DFT results

Calculations on lead(001) bonded to lithium tantalate (10−10) with r2SCAN+rVV10 (remark: this method failed a lab check: a work of adhesion's change between two substrates) yield a separation work of 0.28 J m-2, a work of adhesion W_ad (at most 2γ_metal) of 0.28 J m-2 and a contact angle θ of 114 degrees. Calculations on La2Si2O7 (P21/c) with r2SCAN yield an elastic stiffness C46 of -29.1 GPa. With r2SCAN with HSE06 band edges, we obtain for C_As in FeAs4 (C222_1) (Wyckoff position 8c at (0.22, 0.48, 0.7), growth conditions giving the defect its lowest formation energy) a defect formation energy of the 0 charge state for E_F at the valence band edge of 3.69 eV and a defect formation energy of the -1 charge state for E_F at the valence band edge of 3.70 eV. Calculations on β-KSiH3 with r2SCAN shifted to the HSE06 gap yield a direct absorption onset at α = 1 μm⁻¹ of 3.29 eV, a calculated blueshift of the absorption onset from the bandgap of 0.06 eV, a direct absorption onset at α = 10 μm⁻¹ of 3.45 eV, a direct optical absorption coefficient α at λ = 589 nm of 0.00 per μm and a photovoltaic efficiency limit of a 0.5 μm film from direct optical transitions of 2.3 %. Calculations on La2SiO4Te (Pbcm) with HSE06 yield an electronic dielectric constant of 5.23, an index of refraction of 2.29, a double refraction of 0.031, a normal-incidence reflectance below the band gap of 0.153 and a high-frequency polarizability α_∞ of 18.9 Å³ per formula unit. With r2SCAN, we obtain for CsC8 (P6222) an E_f of -0.08 eV/atom. Experiment gives CsC8 (phase not stated) a formation enthalpy of -20.2 kcal/mol (298 K). With r2SCAN, we obtain for Sr2RhPd4Sn3 (P-4m2) an average volume of strontium atoms by Bader partitioning of 18.9 Å3, an average volume of rhodium atoms by Bader partitioning of 21.8 Å3, an average volume of palladium atoms by Bader partitioning of 22.8 Å3 and an average volume of tin atoms by Bader partitioning of 23.1 Å3. Calculations on rock-salt LaSe (Fm-3m) (start: r²SCAN) with G0W0 from r2SCAN yield a G_0W_0(r²SCAN) QP spectral weight Z at the Fermi energy of 0.68, a G0W0 band narrowing at the Fermi level (r2SCAN starting point) of -50 % and an occupied band width W_occ (G0W0 starting from r²SCAN) of 2.10 eV. With r2SCAN, we obtain for Ca3Au8Ga3 (C2/m) a G of 25.5 GPa, a Young's modulus E of 69.8 GPa, a transverse contraction ratio of 0.37, a density of 11.3 g/cm³, an incompressibility K of 86.6 GPa and a universal elastic anisotropy index of 0.27. Calculations on Al5Cr2V5O18 (P-1) with r2SCANh yield a largest atomic magnetic moment of 2.39 μB, a volume magnetization μ_0M of 0.00 T and an energy of the lowest non-ferromagnetic order relative to the ferromagnetic state of -29 meV per magnetic atom. With PBEsol, we obtain for Ni3Au2AgPb2 (Amm2) an E_f of 0.20 eV/atom. Calculations on Ti3Au5 (P4/mmm) with SevenNet-0 (machine-learned potential) yield an E_f of -0.44 eV/atom. With vdW-DF, we obtain for BaCaMnO4 (I4mm) (cell parameters taken from BaSrMnO4) a magnetic moment of 0.00 μ_B/atom. Calculations on a Be_i-P_N pair in α-GaN with HSE06 (remark: the host may rearrange around P_N–Be_i(0)) yield a (0/2+) charge transition level above the VBM of 3.07 eV and a (0/2+) charge transition level below the CBM of 0.13 eV. Calculations on cubic CaZrF6 (Fm-3m) with r2SCAN yield a cell volume per atom of 19.4 Å^3/atom. With r2SCAN, we obtain for the (21-30) surface of Ti6Ru7Be (R-3) a WF of 3.92 eV.